Computed values

Task: estimate the r2SCAN with HSE06 band edges result for an O antisite on the Se site (O_Se) in O2ScSeY [P2_1/m].
Answer: charge-state transition level (+1/0) referenced to the VBM 0.20 eV, donor ionization energy (+1/0) 3.05 eV, acceptor ionization energy (0/-1) 2.83 eV and charge-state transition level (0/-1) under the CBM 0.41 eV